DFT results

At the DFT (r2SCAN) level, TlEuMo2O8 (No. 126) (at a temperature of 300 K) shows a 100 × F_cubic/F_harmonic at classical thermal displacements of 15, a percentage contribution of four-phonon processes to the scattering of heat-carrying phonons of 16 and a percentage of lattice thermal conductivity from wave-like tunnelling of 31.
According to DFT (r2SCAN), ordered Pd2Te0.5S0.5 (No. 187) (1/1 superlattice) has an E_f of -0.17 eV per atom.
According to r²SCAN+rVV10, CaPb4Se5 (I4/mmm) has a shortest Ca–Se bond length of 2.96 angstrom and a shortest Pb–Se bond length of 3.02 angstrom.
At the hybrid DFT (HSE06) level, substitutional Sn on the Si site (SnSi) in non-crystalline Si2N2O (average over sites) (remark: this method failed its lab check in oxides; a learned potential made the glass; the carrier often lies away from the defect) shows a (0/+1) donor level above the valence band of 0.43 eV and a (0/+1) donor level below the conduction band of 4.25 eV.
According to DFT (r2SCAN), Pd14PtZn (No. 123) has an orbital-resolved DOS at EF for Pd 4d (eV⁻¹ per Pd atom) of 1.18, an orbital-resolved DOS at EF for Pt 5d (eV⁻¹ per Pt atom) of 1.32 and an orbital-resolved DOS at EF for Zn 3d (eV⁻¹ per Zn atom) of 0.010.
According to r²SCAN+U, AcNiRuO6 (No. 149) has a shear modulus of elasticity of 51.9 GPa, a modulus of elasticity in tension of 139 GPa, a Poisson's coefficient ν of 0.34, a mass density of 6.76 g/cc, a bulk modulus of 148 GPa and a universal anisotropy index A^U of 1.1.
At the DFT (r2SCAN) level, CaHf15O31 (P1) shows a hole effective mass along a direction 21° from [1−1−1] of 2.1 m₀, a hole effective mass along a direction 21° from [1−11] of 3.5 m₀ and a hole effective mass along a direction 18° from [110] of 30 m₀.
According to DFT (r2SCAN), the (001) surface of SrLa4Se5 (I4/mmm) (15.1 Å film) has an E_surf of 0.55 J/m^2.
According to DFT (r2SCAN), Pd4Pt15Ag (No. 123) has a colour parameter L* of 90, a CIELAB a* (+ red, − green) of 0.00, a b* of 4 and a CIE 1976 a,b chroma of 4.
At the DFT (r2SCAN) level, Ca6SnSiNF (No. 216) shows a Poisson's ratio νH in the Hill approximation of 0.168, a polycrystalline longitudinal elastic wave velocity vl of 6.030 km s⁻¹, a polycrystalline shear wave velocity of 3.810 km s⁻¹ and a θD^el of 442.1 K.
At the r²SCAN+rVV10 level, a film of Ti5Si4(001) [P41212] on Ba2HfS4(001) [I4/mmm] shows a minimum atom–atom distance between film and substrate of 2.32 angstrom and a dipole-induced potential shift at the interface of 0.765 eV.
At the DFT (r2SCAN) level, Ca2Zn7 (No. 166) shows an electronic DOS at the Fermi energy of 0.31 per eV per atom.
According to r²SCAN+rVV10, C10H4Cl2N4S4 (No. 14) has a C 2p orbital occupancy per atom of 2.5, an occupied C 2p band centre relative to the VBM of -5.76 eV, a H 1s orbital occupancy per atom of 0.7, an occupied H 1s band centre relative to the VBM of -6.43 eV, a N 2p orbital occupancy per atom of 3.3 and an occupied N 2p band centre relative to the VBM of -4.59 eV.
At the r²SCAN+rVV10 level, NaPr3Te4 (No. 221) shows a shear modulus of elasticity of 29 GPa and a modulus of elasticity in tension of 74 GPa.
At the DFT (r2SCAN) level, NiPd8Au2 (No. 2) shows an EFG tensor eigenvalue Vzz for Ni of 2.11 ×10²¹ V/m², a Ni quadrupolar asymmetry parameter ηQ of 0.42, a Ni quadrupolar coupling magnitude of 8.28 MHz and a highest ν_NQR(Ni) of 4.26 MHz.
According to DFT (r2SCAN), ScPd2Zn10 (No. 69) has an orbital-resolved DOS at EF for Sc 3d (eV⁻¹ per Sc atom) of 1.57, an orbital-resolved DOS at EF for Pd 4d (eV⁻¹ per Pd atom) of 0.26 and an orbital-resolved DOS at EF for Zn 3d (eV⁻¹ per Zn atom) of 0.009.